Simulation summary

## rhombohedral Sc₅Al₃N₈ (R3̄m)
DFT-PBEsol results
electron effective mass: 0.31 m₀

## triclinic AsSe₄SF (P1)
DFT (LDA) results
electron effective mass: 0.70 m₀

## KMo(BO3)2 (R-3)
r²SCAN+U results
electron effective mass: 2.10 m₀

## orthorhombic Cu₅PSe₄Cl₂ (Amm2)
DFT (r2SCAN) results
electron effective mass: 0.26 m₀

## Ba3(CO3)Cl4 (Pnma)
DFT (r2SCAN) results
electron effective mass: 1.30 m₀

## TlSrAlF6 (Imma)
DFT (r2SCAN) results
electron effective mass: 0.94 m₀

## zincblende zinc sulphide (F4̄3m)
DFT (r2SCAN) results
electron effective mass: 0.20 m₀
measured: electron mass 0.34 m_e (cubic)

## monoclinic RbErP₂Se₇ (C2)
r²SCAN+rVV10 results
electron effective mass: 0.55 m₀

## tetragonal NaLiSeO₄ (I4̄)
DFT (r2SCAN) results
electron effective mass: 0.66 m₀

## rhombohedral Cr₂Te₂Se (R3̄m)
r²SCAN+rVV10 results
electron effective mass: 1.10 m₀

## Sc2GaAl2N5 (R-3m)
DFT-PBEsol results
electron effective mass: 0.38 m₀

## rhombohedral ZnSiO₃ (zinc metasilicate) (R3c)
DFT (r2SCAN) results
electron effective mass: 0.34 m₀

## Na2TlCrF8 (Cmmm)
r²SCAN+U results
electron effective mass: 1.10 m₀

## rhombohedral SrCaSeTe (R3m)
MS2 results
electron effective mass: 0.38 m₀

## TlNiAsBr6 (P312)
r²SCAN+U+rVV10 results
electron effective mass: 14.00 m₀

## monoclinic Mo₃S₂Se₄ (Cm), two-dimensional structure, 1 layer
rVV10 results
electron effective mass: 0.56 m₀

## triclinic Cu₈SiGe₃S₁₂ (P1)
DFT (r2SCAN) results
electron effective mass: 0.96 m₀

## trigonal AgHgNpCl₆ (P312)
r²SCAN+rVV10 results
electron effective mass: 0.47 m₀

## trigonal CsRbNaP (P3̄m1)
r²SCAN+rVV10 results
electron effective mass: 0.21 m₀

## hexagonal FrLuTe₂ (P6₃/mmc)
DFT-PBEsol results
electron effective mass: 0.40 m₀

## monoclinic LaCuSnS₃ (P2₁/m)
DFT (r2SCAN) results
electron effective mass: 0.80 m₀

## monoclinic Ir₂Sn₂SeS (Pc), -1.2% biaxial strain in the (010) plane
r²SCAN+rVV10+SOC results
electron effective mass: 1.77 m₀

## tetragonal BaCuPS₄ (I4̄)
TASK results
electron effective mass: 1.75 m₀

## cubic Rb₂AgCuF₆ (Fm3̄m)
DFT (r2SCAN) results
electron effective mass: 1.20 m₀